Computed values

When nitrogen on the sulfur site in tetragonal AlCuGeS4 (space group I-4, #82) is calculated with r2SCAN with HSE06 band edges, the emission linewidth at 300 K for electron capture by the 0 charge state is 0.30 eV. We ran r²SCAN on tetragonal As4SiSnZn2 (space group I-4, #82) and found that its ΔH_f is -0.26 eV per atom. When tin on the arsenic site in rhombohedral As2CaGa2 (space group R-3m, #166) (optimal growth conditions for forming the defect) is calculated with r2SCAN with HSE06 band edges, the ΔE_f(q = 0) with the Fermi energy at the VBM is 0.44 eV and the ΔE_f(q = -1) with the Fermi energy at the VBM is 0.45 eV. When hexagonal Hf5In (space group P-62m, #189) is calculated with r²SCAN (remark: metallic, and in good metals electrons carry most of the heat), the PBEsol Wiedemann-Franz electronic thermal conductivity κ_el at 300 K is 8.5 W/m·K, the K/G is 1.76, the P-wave velocity V_P is 3.93 km s⁻¹, the transverse sound velocity is 2.24 km s⁻¹, the v_m is 2.49 km s⁻¹, the T_Debye is 264 K and the glass limit of κ_lat is 0.59 W/m·K. We ran HSE on tetragonal Ge2Si (space group I41/amd, #141) (-1% (110) biaxial strain) and found that its calculated VBM–CBM gap is 0.95 eV. When Ti4ZnSnC2 (space group P-6m2) is calculated with r²SCAN, the closest Ti–C contact distance is 2.12 Å, the closest Ti–Zn contact distance is 2.86 Å and the closest Ti–Sn contact distance is 2.95 Å. When tetragonal Al2Cu2PdPtZr2 (space group P-4m2, #115) is calculated with r²SCAN, the unscreened intraband plasma energy is 3.31 eV, the minimum unscreened ħω_p over polarizations is 3.25 eV, the energy of the lowest plasmon mode is 14.90 eV, the solar absorptance α_s (opaque) is 49 %, the daylight transmission at 10 nm thickness is 32 % and the hyperbolic window width is 0.00 eV. We ran HISS on trigonal CoPd2Si4Ti2 (space group P-3m1, #164) and found that its DOS near E_F (about ±0.2 eV) is 0.412 states/eV per atom. We ran r²SCAN on monoclinic N2Sb2Th3 (space group C2/m, #12) and found that its closest Th–N contact distance is 2.34 Å and its closest Th–Sb contact distance is 3.15 Å. When monoclinic Br8Fe2NaTl (space group C2/m, #12) is calculated with HSE, the calculated smallest direct band-gap energy E_g,dir is 2.85 eV and the calculated band-gap energy (incl. SOC) is 2.74 eV. We ran r²SCAN on monoclinic O6PdSr2Te (space group C2/m, #12) and found that its ΔH_f is -1.97 eV per atom. We ran r²SCAN on Ca3Ti2O7 (space group Imm2) and found that its shear modulus of elasticity is 78.4 GPa, its elastic modulus is 197 GPa, its Poisson's ratio is 0.26, its theoretical density is 3.76 g/cm^3, its bulk modulus −V(∂P/∂V) is 128 GPa and its universal anisotropy index (5G_V/G_R + K_V/K_R − 6) is 0.38. When Ca3Ti2O7 (Cmc21) is measured, the density is 3.75 g/cm³ (annealed at 1200 C).